Calculated properties

C29H32N4O4 (I-4); r²SCAN+rVV10 shifted to the HSE06 gap; onset of direct absorption at 1 per μm: 4.18 eV; calculated onset above band gap: 0.02 eV; onset of direct absorption at 10 per μm: 4.19 eV; direct absorption at 589 nm: 0.00 per μm; efficiency of an ideal solar cell 0.5 μm thick by direct absorption: 0.0 %
Sr2AlH7 (C2/c); r²SCAN shifted to the HSE06 gap; onset of direct absorption at 1 per μm: 4.40 eV; calculated onset above band gap: 0.30 eV; onset of direct absorption at 10 per μm: 4.53 eV; direct absorption at 589 nm: 0.00 per μm; efficiency of an ideal solar cell 0.5 μm thick by direct absorption: 0.0 %
RbV2O6H (C2/c); r²SCAN shifted to the HSE06 gap; onset of direct absorption at 1 per μm: 4.82 eV; calculated onset above band gap: 0.05 eV; onset of direct absorption at 10 per μm: 5.04 eV; direct absorption at 589 nm: 0.00 per μm; efficiency of an ideal solar cell 0.5 μm thick by direct absorption: 0.0 %
CsAgC2 (P42/mmc); r²SCAN shifted to the HSE06 gap; onset of direct absorption at 1 per μm: 3.54 eV; calculated onset above band gap: 0.07 eV; onset of direct absorption at 10 per μm: 3.96 eV; direct absorption at 589 nm: 0.00 per μm; efficiency of an ideal solar cell 0.5 μm thick by direct absorption: 1.1 %
DyNbO4 (I4_1/a); r²SCAN shifted to the HSE06 gap (remark: 4f levels left out); onset of direct absorption at 1 per μm: 5.64 eV; calculated onset above band gap: 0.18 eV; onset of direct absorption at 10 per μm: 5.81 eV; direct absorption at 589 nm: 0.00 per μm; efficiency of an ideal solar cell 0.5 μm thick by direct absorption: 0.0 %
KCu2IBr2 (P21/m); r²SCAN+rVV10 shifted to the HSE06 gap; onset of direct absorption at 1 per μm: 3.57 eV; calculated onset above band gap: 0.27 eV; onset of direct absorption at 10 per μm: 4.30 eV; direct absorption at 589 nm: 0.00 per μm; efficiency of an ideal solar cell 0.5 μm thick by direct absorption: 1.1 %
C11H9N5O (P21); r²SCAN+rVV10 shifted to the HSE06 gap; onset of direct absorption at 1 per μm: 4.29 eV; calculated onset above band gap: 0.33 eV; onset of direct absorption at 10 per μm: 4.43 eV; direct absorption at 589 nm: 0.00 per μm; efficiency of an ideal solar cell 0.5 μm thick by direct absorption: 0.0 %
Ba2HOAt (C2/m); r²SCAN shifted to the HSE06 gap with spin–orbit coupling; onset of direct absorption at 1 per μm: 3.85 eV; calculated onset above band gap: 0.05 eV; onset of direct absorption at 10 per μm: 4.25 eV; direct absorption at 589 nm: 0.00 per μm; efficiency of an ideal solar cell 0.5 μm thick by direct absorption: 0.2 %
KAl(BH4)4 (Fddd); r²SCAN shifted to the HSE06 gap; onset of direct absorption at 1 per μm: 8.20 eV; calculated onset above band gap: 0.24 eV; onset of direct absorption at 10 per μm: 8.54 eV; direct absorption at 589 nm: 0.00 per μm; efficiency of an ideal solar cell 0.5 μm thick by direct absorption: 0.0 %
C20H24Br2N8O6S2 (P-1); r²SCAN+rVV10 shifted to the HSE06 gap; onset of direct absorption at 1 per μm: 3.27 eV; calculated onset above band gap: 0.08 eV; onset of direct absorption at 10 per μm: 3.65 eV; direct absorption at 589 nm: 0.00 per μm; efficiency of an ideal solar cell 0.5 μm thick by direct absorption: 1.3 %
MgFe(CO3)2 (P-1); r²SCAN+U shifted to the HSE06 gap; onset of direct absorption at 1 per μm: 4.73 eV; calculated onset above band gap: 0.72 eV; onset of direct absorption at 10 per μm: 6.44 eV; direct absorption at 589 nm: 0.00 per μm; efficiency of an ideal solar cell 0.5 μm thick by direct absorption: 0.0 %
BaGa3Cr9O19 (P6_3mc); r²SCAN+U shifted to the HSE06 gap; onset of direct absorption at 1 per μm: 3.91 eV; calculated onset above band gap: 0.23 eV; onset of direct absorption at 10 per μm: 4.87 eV; direct absorption at 589 nm: 0.00 per μm; efficiency of an ideal solar cell 0.5 μm thick by direct absorption: 0.1 %
KNaTl2Cl8 (I-4); r²SCAN+rVV10 shifted to the HSE06 gap; onset of direct absorption at 1 per μm: 3.48 eV; calculated onset above band gap: 0.02 eV; onset of direct absorption at 10 per μm: 3.92 eV; direct absorption at 589 nm: 0.00 per μm; efficiency of an ideal solar cell 0.5 μm thick by direct absorption: 1.3 %
KFeGaF6 (C2/c); r²SCAN+U shifted to the HSE06 gap; onset of direct absorption at 1 per μm: 7.24 eV; calculated onset above band gap: 3.55 eV; onset of direct absorption at 10 per μm: 8.18 eV; direct absorption at 589 nm: 0.00 per μm; efficiency of an ideal solar cell 0.5 μm thick by direct absorption: 0.0 %
Bi3OBr7 (P3m1); r²SCAN+rVV10 shifted to the HSE06 gap; onset of direct absorption at 1 per μm: 3.30 eV; calculated onset above band gap: 0.55 eV; onset of direct absorption at 10 per μm: 3.52 eV; direct absorption at 589 nm: 0.00 per μm; efficiency of an ideal solar cell 0.5 μm thick by direct absorption: 2.1 %
C5H10N2O5 (C2/c); r²SCAN+rVV10 shifted to the HSE06 gap; onset of direct absorption at 1 per μm: 6.70 eV; calculated onset above band gap: 0.13 eV; onset of direct absorption at 10 per μm: 7.25 eV; direct absorption at 589 nm: 0.00 per μm; efficiency of an ideal solar cell 0.5 μm thick by direct absorption: 0.0 %